Simulation summary

Sc₅Pt₂As (I4/mcm) was studied in r2SCAN, where its ε′(633 nm) equals -2.4 and its imaginary dielectric function ε2(633 nm) equals 13.

Mg₃Ag₆In₂ (C2/m) was studied in r2SCAN, where its ε′(633 nm) equals -11 and its imaginary dielectric function ε2(633 nm) equals 24.

Within r2SCAN, Sc₄AsPTe₂ (P2/m) is found to have an ε′(633 nm) of 6.3 and an imaginary dielectric function ε2(633 nm) of 9.1.

Within r2SCAN+rVV10, HgBiAs (P3m1) is found to have an ε′(633 nm) of -12 and an imaginary dielectric function ε2(633 nm) of 55.

Within r2SCAN, Y₃Zr₃TaN₈ (R-3m) is found to have an ε′(633 nm) of 2.1 and an imaginary dielectric function ε2(633 nm) of 1.0.

Within r2SCAN, Y₃MgPd₁₂ (P4/mmm) is found to have an ε′(633 nm) of 11 and an imaginary dielectric function ε2(633 nm) of 15.

Within r2SCAN, WMoNi2P4 (P-6m2) is found to have an ε′(633 nm) of 12 and an imaginary dielectric function ε2(633 nm) of 19.

LaNiZn (C2/m) was studied in r2SCAN, where its ε′(633 nm) equals -2.8 and its imaginary dielectric function ε2(633 nm) equals 20.

RhPd5In2 (Pbam) was studied in r2SCAN, where its ε′(633 nm) equals -12 and its imaginary dielectric function ε2(633 nm) equals 26.

Within r2SCAN, Ba₂Pt₄CuSn₃ (P-4m2) is found to have an ε′(633 nm) of -4.0 and an imaginary dielectric function ε2(633 nm) of 15.

Within r2SCAN, MgRhPt₆ (P4/mmm) is found to have an ε′(633 nm) of -19 and an imaginary dielectric function ε2(633 nm) of 27.

HfZr₂NiCu₂In₃ (Amm2) was studied in r2SCAN, where its ε′(633 nm) equals 3.4 and its imaginary dielectric function ε2(633 nm) equals 21.